{"compound": "ordered Hg0.125Cd0.875Te", "space_group": "F-43m", "method": "r2SCAN+rVV10", "electron band mass [m_0]": 0.09}
{"compound": "Na3LiU3Se8", "space_group": "R-3m", "method": "r2SCAN+rVV10", "ab-plane effective electron mass [m_0]": 4.3}
{"compound": "ScRuSb", "space_group": "P-62m", "method": "r²SCAN", "abs(CQ) for Ru [MHz]": 15.3, "frequency of the uppermost Ru NQR line [MHz]": 4.28}
{"compound": "MgHgS2", "space_group": "I-42d", "method": "AM05", "atomic volume [Å3/atom]": 24.4}